Simulation summary

In-Ga-Sn compound In3Ga3Sn8 (Immm); r2SCAN; bandgap calculated with spin–orbit coupling (SOC) 0.00 eV
lanthanum iridium palladium phosphide (LaIrPdP2) (P4/nmm); HSE06; bandgap calculated with spin–orbit coupling (SOC) 0.00 eV
In1.5Al0.5O3 (R-3c), randomly mixed alloy; HSE06; bandgap calculated with spin–orbit coupling (SOC) 3.21 eV
Ag2Se3Te2 (P-1); HSE06; bandgap calculated with spin–orbit coupling (SOC) 0.00 eV
Sr3V0.5P1.5O8 (R-3m), random alloy; HSE06; bandgap calculated with spin–orbit coupling (SOC) 5.47 eV
lanthanum ditelluride (LaTe2) (P4/nmm); HSE06; bandgap calculated with spin–orbit coupling (SOC) 0.00 eV
barium gold zinc silicide (Ba2Au6ZnSi) (Fm-3m); r2SCAN; bandgap calculated with spin–orbit coupling (SOC) 0.00 eV
zirconium titanium telluride (ZrTiTe4) (C2/m); HSE06; bandgap calculated with spin–orbit coupling (SOC) 0.00 eV